[r²SCAN] rhombohedral copper indium disulfide (R3m, No. 160): occupied S 3p band centre relative to EF = -4.73 eV
[r2SCAN+rVV10] orthorhombic Ba3Bi3In (Pnma, No. 62): occupied Bi 6s band centre relative to EF = -10.23 eV, 6p-projected electron count per Bi site in the occupied bands = 4.4, occupied Bi 6p band centre relative to EF = -1.55 eV